* KTlBr2 (P-3m1): DFT-PBE unit cell volume 153.7 Å³, number of atoms in the cell 4